{"compound": "MnO₈W₂Y", "space_group": "P2", "method": "r2SCAN+U", "calculated band gap [eV]": 1.4}